Computed values

formula & space group & theory & remark & formation energy [eV per atom] \\
\hline
Ti3N2 & P-3m1, trigonal & DFT-r2SCAN & - & -1.59 \\
RbK7H2Cl2Br4 & Cm, monoclinic & DFT-r2SCAN & - & -1.64 \\
TiCoNiGa & F-43m, cubic & DFT-HSE06 & doubtful: it includes the strain energy of another functional's geometry & -0.65 \\
CoIrAl2 & P4/mmm & DFT-r2SCAN & - & -0.80 \\
Ca2PtAu3Sn4 & P-4m2, tetragonal & DFT-r2SCAN & - & -0.55 \\
YCuO3 & Pbcm & DFT-r2SCAN & - & -2.30 \\
In2B3P2Sb3 & R3m, rhombohedral & DFT-PBEsol & - & 0.29 \\
Ga4SnSe7 & Pc & B3LYP & - & -0.69 \\
Zr4TaRu5 & P4/mmm, tetragonal & DFT-r2SCAN & - & -0.64 \\
Sc6Sb2PS3 & C2/m, monoclinic & SCAN & doubtful: it includes the strain energy of another functional's geometry & -1.64 \\
SrCdCoF6 & P-31c, trigonal & r²SCAN+U & - & -2.99 \\
V4GaGeC2 & P-6m2, hexagonal & MS0 & doubtful: it includes the strain energy of another functional's geometry & -0.51 \\
SbSe2 & C2/m, monoclinic & DFT-r2SCAN & doubtful: it includes the strain energy of another functional's geometry & -0.23 \\
MnPt5 & C2/m, monoclinic & BLYP & not the ground state; doubtful: it includes the strain energy of another functional's geometry & -0.15 \\
C16H16N4OS & P-1, triclinic & r²SCAN+rVV10 & - & -0.05 \\
KCaVO4 & P-1 & DFT-HSE06 & - & -2.67 \\
BaC2O2N4·3H2O & P2_1/c, monoclinic & r²SCAN+rVV10 & - & -0.99 \\
MgTlAsCl6 & P312, trigonal & DFT-r2SCAN & - & -1.32 \\
Y8GeSe3S3 & R-3m, rhombohedral & DFT-r2SCAN & - & -1.90 \\
TiMoCN & R3m, rhombohedral & RPA@r²SCAN & - & -0.76 \\
Tl2HgF4 & Cmmm & DFT-r2SCAN & - & -1.73 \\
SrMgSi & Pnma, orthorhombic & DFT-r2SCAN & - & -0.47 \\
BaPd2Si & R-3m & DFT-r2SCAN & - & -0.72 \\
Cs2Tm2USe6 & C2/m, monoclinic & r²SCAN+rVV10 & - & -1.90 \\
Pt8PdCu2 & C2/m & vdW-DF-cx & doubtful: it includes the strain energy of another functional's geometry & -0.06 \\
Y2CoSn3 & Cm, monoclinic & DFT (LDA) & doubtful: it includes the strain energy of another functional's geometry & -0.59 \\
Mo(O2)F5 & Immm, orthorhombic & r²SCAN+rVV10 & - & -1.98 \\
Sb3TeSe3 & I-43m, cubic & r²SCAN+rVV10 & - & -0.15 \\
β-Er2Si2O7 & - & DFT-HSE06 & - & -3.40 \\
Cs2Ce2SnS6 & C2/m, monoclinic & r²SCAN+rVV10 & - & -1.64 \\
AgBiTe & C2/c & DFT-PBEsol & - & -0.02 \\
CuMn3Cr8S16 & R3m, rhombohedral & DFT-r2SCAN & - & -1.05 \\